First-principles data

* NiMgGe [No. 139]: r²SCAN conventional cell volume (Z = 4) 186.6 Å³
* Sr4TeSe3 [No. 74]: PBEsol cell volume 1006 Å³, number of formula units Z 4, volume per atom 31.43 Å³
* SnTi2BaO6 [No. 123]: PET-OMat-S (machine-learned potential) unit-cell volume 127.3 Å³, number of formula units Z 1
* TaMoSe4 [P-6m2]: PBE+D3(BJ) cell volume V (6 atoms) 123.3 Å³, volume per atom 20.54 Å³